Simulation summary

When Mg5NbO6 in C2/m is calculated with PET-OMat-S (machine-learned potential), the incompressibility is 144 GPa.
When CaZn2Ga2 in I4/mmm is calculated with r2SCAN, the incompressibility is 64 GPa.
When Ag2GaAlS4 in I-4 is calculated with r2SCAN+rVV10, the incompressibility is 72 GPa.
We ran r2SCAN on Ca4Pd in I4/mmm and found that its incompressibility is 22 GPa.
We ran r2SCAN on Na3SrB5O10 in P-1 and found that its incompressibility is 56 GPa.
We ran r2SCAN on LaZnSn in P63/mmc and found that its incompressibility is 64 GPa.
We ran r2SCAN on CeGd3O6 in Ia-3 and found that its incompressibility is 137 GPa.
We ran r2SCAN on NdMnGe in P4/nmm and found that its incompressibility is 76 GPa.